{"formula": "ordered Si0.5Sn0.5", "sg": "F-43m", "xc": "DFT (LDA)", "unit cell volume (8 atoms) [Å³]": 213.6}
{"formula": "K2SSe3SrZn2", "sg": "Cm", "xc": "DFT-r2SCAN", "cell volume V (18 atoms) [Å³]": 508.2, "volume per atom [Å³]": 28.23}
{"formula": "B2CoW2", "sg": "Immm", "xc": "DFT-r2SCAN", "volume of the conventional unit cell (Z = 2) [Å³]": 101.6}
{"formula": "AlGaLi2Se4", "sg": "I-42m", "xc": "DFT-HSE06", "conventional cell volume [Å³]": 367.9, "number of formula units Z": 2, "volume per atom [Å³]": 22.99}
{"formula": "zinc-blende GaAs", "sg": "F-43m", "xc": "DFT-r2SCAN", "volume of the unit cell [Å³]": 182.2, "number of formula units Z": 4, "volume per atom [Å³]": 22.78}
{"formula": "AgCaGe", "sg": "P6_3/mmc", "xc": "DFT-PBEsol", "cell volume [Å³]": 125.8, "number of formula units Z": 2}
{"formula": "KSnBr3", "sg": "R3c", "xc": "DFT-r2SCAN", "unit-cell volume (hexagonal axes, Z = 6) [Å³]": 1162, "volume per atom [Å³]": 38.74}
{"formula": "Ag3Li", "sg": "Pm-3m", "xc": "WC", "unit cell volume (4 atoms) [Å³]": 64.33}
{"formula": "AuBa2ClO2", "sg": "R-3m", "xc": "DFT-PBEsol", "cell volume (hexagonal axes) [Å³]": 453.1, "number of atoms in the cell": 18}
{"formula": "pyrite-type PtP2", "sg": "Pa-3", "xc": "optB88-vdW", "cell volume (12 atoms) [Å³]": 193.7, "volume per atom [Å³]": 16.14}
{"formula": "CCo3Rh", "sg": "Pm-3m", "xc": "DFT-PBEsol", "volume of the unit cell (Z = 1) [Å³]": 51.80}
{"formula": "Ge3Ir2PtRb2", "sg": "P-42m", "xc": "DFT-r2SCAN", "volume of the unit cell [Å³]": 870.7, "number of atoms in the cell": 32, "volume per atom [Å³]": 27.21}
{"formula": "hexagonal BN", "xc": "PBE+rVV10L", "volume of the conventional unit cell [Å³]": 37.56, "number of atoms in the cell": 4, "volume per atom [Å³]": 9.390}
{"formula": "In4Pd3Pt5", "sg": "P-1", "xc": "SevenNet-0 (machine-learned potential)", "unit cell volume (12 atoms) [Å³]": 206.6}
{"formula": "CaTiO3", "sg": "P4mm", "xc": "PET-MAD-S 1.6 (machine-learned potential)", "remark": "doubtful: it relaxed to a cell whose proportions differ from the given one's by over 8%", "cell volume [Å³]": 58.50, "number of atoms in the cell": 5, "volume per atom [Å³]": 11.70}
{"formula": "GeO5PbSr", "sg": "P-1", "xc": "DFT-r2SCAN", "unit cell volume [Å³]": 229.8, "number of formula units Z": 2}
{"formula": "Al3Co3Pt2", "sg": "R-3m", "xc": "DFT-HSE06", "cell volume V (hexagonal axes) [Å³]": 334.2, "number of atoms in the cell": 24}
{"formula": "AcHO", "sg": "P42/mmc", "xc": "r2SCAN+D4", "cell volume (12 atoms) [Å³]": 202.8, "volume per atom [Å³]": 16.90}
{"formula": "CaGa4", "sg": "I4/mmm", "xc": "DFT-r2SCAN", "conventional cell volume [Å³]": 198.4, "number of formula units Z": 2}
{"formula": "Al2BaSe4", "sg": "Cccm", "xc": "PET-OMat-S (machine-learned potential)", "cell volume V (Z = 4) [Å³]": 843.5}
{"formula": "CGePb2", "sg": "P3m1", "xc": "SevenNet-l3i5 (machine-learned potential)", "conventional cell volume [Å³]": 418.0, "number of formula units Z": 4}
{"formula": "half-Heusler FeSbV", "xc": "DFT-r2SCAN", "cell volume (Z = 4) [Å³]": 190.4}
{"formula": "Ba5Pb2Te4", "sg": "R-3m", "xc": "DFT-r2SCAN", "cell volume V (hexagonal axes) [Å³]": 1396, "number of formula units Z": 3}
{"formula": "Ir2PdZn3", "sg": "Cmmm", "xc": "DFT-r2SCAN", "cell volume (12 atoms) [Å³]": 163.3}
{"formula": "As2B4InP3", "sg": "Imm2", "xc": "DFT-HSE06", "conventional cell volume (Z = 2) [Å³]": 292.6}
{"formula": "Ba2LiO6Pu", "sg": "Fm-3m", "xc": "r2SCAN+U", "cell volume [Å³]": 580.8, "number of formula units Z": 4, "volume per atom [Å³]": 14.52}
{"formula": "ordered Si0.5Ge0.5", "sg": "P-6m2", "xc": "DFT-r2SCAN", "unit-cell volume [Å³]": 85.24, "number of atoms in the cell": 4}
{"formula": "Rb5K3S4", "sg": "Pm", "xc": "optB88-vdW", "unit-cell volume [Å³]": 401.0, "number of formula units Z": 1}
{"formula": "GeMgRh2", "sg": "I4/mmm", "xc": "DFT-r2SCAN", "cell volume V (Z = 4) [Å³]": 222.2}
{"formula": "thortveitite-type O7Si2Y2", "xc": "DFT-PBE", "unit cell volume (Z = 2) [Å³]": 293.1, "volume per atom [Å³]": 13.32}
{"formula": "Zn2SnO4", "sg": "Cmmm", "xc": "DFT-PBEsol", "volume of the conventional unit cell (Z = 2) [Å³]": 164.6}
{"formula": "Nb2O5", "sg": "Pmma", "xc": "MACE-MPA-0 (machine-learned potential)", "unit cell volume [Å³]": 184.1, "number of atoms in the cell": 14}